Computed values

PBE gives InAs in I-4m2 a total spin moment per formula unit of 0.00 μB.
r²SCAN+rVV10 predicts that LuIn7Se20 in Cm, #8 has a total spin moment per formula unit of 0.00 μB.
PBEsol predicts that VSnPtS6 in Cm, #8 (remark: another spin order may be lower) has a total spin moment per formula unit of 1.08 μB.
PBEsol gives CoCu5Al in R3m, #160 (remark: another spin order may be lower) a total spin moment per formula unit of 1.52 μB.
r2SCAN gives tetragonal ZrAl3 a total spin moment per formula unit of 0.00 μB.
r²SCAN+rVV10 predicts that HgCd35Te24Se12 in P-4m2, #115 has a total spin moment per formula unit of 0.00 μB.
r2SCAN predicts that Sr3Fe2SnSe9 in P-3m1, #164 (remark: another spin order may be lower) has a total spin moment per formula unit of 6.60 μB.
PBE predicts that Cr20Mn3P6 in Fm-3m, #225 (remark: another spin order may be lower) has a total spin moment per formula unit of 1.57 μB.
r2SCAN predicts that NbMo3B4 in Cm, #8 has a total spin moment per formula unit of 0.00 μB.
HSE06+D3(BJ) gives ZrV3S5Te3 in P3m1, #156 (remark: another spin order may be lower) a total spin moment per formula unit of 3.20 μB.
OFR2 gives FeNi3 in I4/mmm, #139 a total spin moment per formula unit of 4.70 μB.
mBEEF predicts that CuZrF6 in R-3, #148 (remark: another spin order may be lower) has a total spin moment per formula unit of 1.00 μB.
r2SCAN predicts that Ca2AsF in I-42d, #122 has a total spin moment per formula unit of 0.00 μB.
r2SCAN predicts that Pd13S4 in P-42m, #111 has a total spin moment per formula unit of 0.00 μB.
PBEsol gives Heusler Co2MnGa in Fm-3m, #225 a total spin moment per formula unit of 4.10 μB.
r2SCAN gives TiFeBeSi in F-43m, #216 a total spin moment per formula unit of 0.00 μB.
LDA predicts that Co5Al in Cmmm has a total spin moment per formula unit of 6.33 μB.
r²SCAN+rVV10 predicts that In2Si2O7 in C2/m has a total spin moment per formula unit of 0.00 μB.
PBE gives Na2SeO3 in P6_3, #173 a total spin moment per formula unit of 0.00 μB.
r²SCAN+rVV10 gives Zr2TiI6 in P2_1/m, #11 a total spin moment per formula unit of 0.00 μB.
PBE+U predicts that LaFeTlO4 in Cmme has a total spin moment per formula unit of 0.00 μB.
HSEsol gives K3Na3Sc2In4O12 in C2/m, #12 a total spin moment per formula unit of 0.00 μB.
vdW-DF-cx predicts that RuRhPtNi in Pmmm, #47 (remark: another spin order may be lower) has a total spin moment per formula unit of 0.51 μB.
mBJ predicts that Ca2LaRuO6 in P-1, #2 (remark: not the ground state) has a total spin moment per formula unit of 3.0 μB.
PBE gives PbFeO(BO3) in Pnma, #62 (remark: in its own antiferromagnetic order) a total spin moment per formula unit of 0.00 μB.
r²SCAN+rVV10 gives PbPdSi(P2O7)2 in P2_1/m, #11 a total spin moment per formula unit of 0.00 μB.
r2SCAN predicts that LiCdSb3O6 in R3, #146 has a total spin moment per formula unit of 0.00 μB.
HSE06+D3 gives BaZnBO3 in R-3m, #166 a total spin moment per formula unit of 0.00 μB.
r²SCAN+rVV10 gives LaLuSe3 in Cmcm, #63 a total spin moment per formula unit of 0.00 μB.
r2SCAN predicts that Nb2Cr2C3 in R-3m has a total spin moment per formula unit of 0.00 μB.
r2SCAN gives PrInN2 in Pna2_1, #33 (remark: 4f moments left out) a total spin moment per formula unit of 0.00 μB.
revPBE predicts that CoRh in Cmcm, #63 (remark: not the ground state) has a total spin moment per formula unit of 2.31 μB.